{"formula": "SrZrGe2O7", "sg": "C2", "case": "n-type carriers", "xc": "HSE06 + spin-orbit coupling", "Seebeck coefficient S at T = 600 K and doping concentration 1e+18 cm⁻³ [μV K⁻¹]": -490, "Seebeck coefficient S at T = 600 K and doping concentration 1e+19 cm⁻³ [μV K⁻¹]": -294, "Seebeck coefficient S at T = 600 K and doping concentration 1e+20 cm⁻³ [μV K⁻¹]": -122}
{"formula": "Ca2Cu4Al5", "sg": "Fmmm", "xc": "r2SCAN", "DOS at E_F [per eV per atom]": 0.28}
{"formula": "NaMn(AsO4)(CO3)", "sg": "P2_1", "xc": "r²SCAN+U shifted to the HSE06 gap", "long-wavelength refractive index": 1.82, "electronic dielectric constant": 3.30, "index of refraction n for 589 nm light": 1.89, "Δn (long-wavelength limit)": 0.206, "589 nm birefringence": 0.259, "reciprocal dispersive power": 14}
{"formula": "HgCd3Te4", "sg": "P-43m", "xc": "r²SCAN+rVV10", "electron effective mass m* [m_e]": 0.07}
{"formula": "Ba3P3O10Cl", "sg": "Pca21", "xc": "r2SCAN", "convex hull distance ΔE_hull [meV per atom]": 0.0, "energy of cohesion [eV atom⁻¹]": 5.65, "ρ [g cm⁻³]": 4.10}
{"formula": "Sc4NiGa", "sg": "P2_1/m", "xc": "r2SCAN", "Sc–Ni nearest-neighbor distance [Å]": 2.44, "Sc–Ga nearest-neighbor distance [Å]": 2.78}
{"formula": "CdAs2", "sg": "P41212", "xc": "r²SCAN+rVV10", "zz component of the Cd electric-field-gradient tensor in its principal axis system [×10²¹ V/m²]": -4.27, "(V_xx − V_yy)/V_zz at the Cd site": 0.50}
{"formula": "TaCoAu2", "sg": "P4mm", "xc": "r2SCAN", "logarithmic derivative of the magnetic moment with respect to volume": 0.58, "bulk modulus −V(∂P/∂V) [GPa]": 181}
{"formula": "LaNi2Pt3", "sg": "P6/mmm", "xc": "r2SCAN", "maximum spin moment within an atomic sphere [μB]": 0.39}
{"formula": "La2B3C2", "sg": "P2/m", "xc": "r2SCAN", "formation energy per atom [eV atom⁻¹]": -0.48}
{"formula": "Hf3CAs", "sg": "Cmcm", "xc": "r2SCAN", "zz component of the C electric-field-gradient tensor in its principal axis system [×10²¹ V/m²]": -0.53, "(V_xx − V_yy)/V_zz at the C site": 0.06, "zz component of the As electric-field-gradient tensor in its principal axis system [×10²¹ V/m²]": -7.65, "(V_xx − V_yy)/V_zz at the As site": 0.12, "magnitude of the As quadrupole coupling constant [MHz]": 57.5, "highest As NQR frequency [MHz]": 28.8}
{"formula": "RbKAuP", "sg": "Ama2", "xc": "r2SCAN", "formation energy per atom [eV atom⁻¹]": -0.58}
{"formula": "CaLuAl3O7", "sg": "P2_1", "xc": "r2SCAN", "Al–O nearest-neighbor distance [Å]": 1.73, "Lu–O nearest-neighbor distance [Å]": 2.24, "Ca–O nearest-neighbor distance [Å]": 2.36}
{"formula": "HfCr2Al5", "sg": "I4/mmm", "xc": "r2SCAN", "magnitude of the Cr quadrupole coupling constant [MHz]": 15.6, "highest Cr NQR frequency [MHz]": 7.78}
{"formula": "(110) Fe7Co surface", "sg": "Fmmm", "case": "t_film = 7.9 Å", "xc": "PET-OMat-S (machine-learned potential)", "surface formation energy [J/m²]": 2.41}
{"formula": "Mg2CdSe3", "sg": "Cc", "case": "Tm_Cd center, defect formation energy minimized over growth conditions", "xc": "r²SCAN+rVV10 with HSE06 band edges", "charge-state +1 formation energy (E_F at the VB maximum) [eV]": -0.79, "charge-state 0 formation energy (E_F at the VB maximum) [eV]": 2.05, "charge-state -1 formation energy (E_F at the VB maximum) [eV]": 5.27}
{"formula": "LaAg2In2", "sg": "I4/mmm", "xc": "r2SCAN", "ε_1 at 633 nm": -6.1, "ε″(633 nm)": 14}
{"formula": "Ba2Y3Si2O8F5", "sg": "Pba2", "case": "n-type carriers", "xc": "r²SCAN + spin-orbit coupling", "largest ratio of power factor to scattering time at 300 K [×10¹⁰ W/(m K² s)]": 3.1, "largest ratio of power factor to scattering time at 600 K [×10¹⁰ W/(m K² s)]": 7.8, "largest ratio of power factor to scattering time at 900 K [×10¹⁰ W/(m K² s)]": 11}
{"formula": "Ag4SF2", "sg": "P2_1/m", "xc": "HSE06", "calculated VBM–CBM gap [eV]": 0.71}
{"formula": "La2PdGa", "sg": "Amm2", "xc": "r2SCAN", "formation energy per atom [eV atom⁻¹]": -0.71}
{"formula": "RbCaSbCl6", "sg": "P312", "xc": "r²SCAN+rVV10", "formation energy per atom [eV atom⁻¹]": -1.92}
{"formula": "Ti3NiAl2N", "sg": "Fd-3m", "xc": "r2SCAN", "calculated VBM–CBM gap [eV]": 0.00}
{"formula": "(100) Mg2Sn2AsP3 surface", "sg": "C2", "case": "terminated by a half layer of P over MgSn, from the bulk band edges", "xc": "r²SCAN+rVV10", "conduction band minimum below the vacuum level [eV]": 4.02}
{"formula": "film of Ag (111) on β-silicon nitride-type Si3N4 (0001)", "xc": "r²SCAN+rVV10 with HSE06 band edges", "Schottky barrier to the conduction band [eV]": 4.00}
{"formula": "LaPd4CuSb2", "sg": "R-3m", "xc": "r2SCAN", "CIELAB lightness": 74, "a* (CIELAB colour)": 4, "CIE b*": 2, "chroma in the CIE L*a*b* colour space": 4}
{"formula": "HfSiO4", "sg": "I4_1/amd", "case": "Zn_i center", "xc": "DD-RSH-CAM", "zero-phonon energy for hole capture at a centre of charge +1 [eV]": 6.56, "E_rel (h⁺ capture at q = +1) [eV]": 1.29, "mean phonon energy ħω for hole capture at q = +1 [meV]": 80, "classical NMP hole-capture barrier (initial charge state +1) [eV]": 5.38, "PL peak position for radiative hole capture by the +1 charge state [eV]": 5.27, "FWHM at 300 K of the luminescence from hole capture by a centre of charge +1 [eV]": 0.79}
{"formula": "MgPb2Sn2S5", "sg": "Imm2", "case": "with the lattice vectors of MgPb2Sn2Se5", "xc": "r²SCAN+rVV10+SOC", "remark": "doubtful: the cells may differ in a second way, such as a distortion that only some of them made, so their differences needn't come from the stated change", "calculated smallest direct gap [eV]": 0.473}
{"formula": "ZrS3", "sg": "Cmcm", "xc": "HSE06+D3", "a [Å]": 5.120, "cell parameter along the b axis [Å]": 18.53, "unit-cell parameter c [Å]": 3.621, "ρ [g cm⁻³]": 3.624, "average nearest-neighbor distance ⟨d_NN⟩ [Å]": 2.322, "shortest Zr–X distance (X in the first shell) [Å]": 2.595, "experiment": "ZrS3 (monoclinic, P21/m): density = 3.66 g/cm³ (298 K)"}
{"formula": "filled skutterudite LaFe4Sb12", "xc": "r2SCAN", "number of 5d electrons per lanthanum atom in filled states": 2.2, "centroid of the occupied La 5d PDOS (E_F = 0) [eV]": -3.38, "number of 4f electrons per lanthanum atom in filled states": 0.3, "centroid of the occupied La 4f PDOS (E_F = 0) [eV]": -1.51, "number of 3d electrons per iron atom in filled states": 7.1, "centroid of the occupied Fe 3d PDOS (E_F = 0) [eV]": -1.65}
{"formula": "SrCaFe(PO4)2", "sg": "P-1", "xc": "r²SCAN+U", "stiffness coefficient c45 [GPa]": -1.8, "stiffness coefficient c46 [GPa]": -0.5, "stiffness coefficient c56 [GPa]": 5.2}
{"formula": "Ti6O", "sg": "P-31m", "xc": "PBEsol", "frequency of the lowest Γ-point optical mode (negative values denote imaginary frequencies) [cm^-1]": 145.4}
{"formula": "TaRuRhIn", "sg": "F-43m", "xc": "r2SCAN", "450 nm reflectance [%]": 54, "550 nm reflectance [%]": 48, "633 nm reflectance [%]": 50, "650 nm reflectance [%]": 50}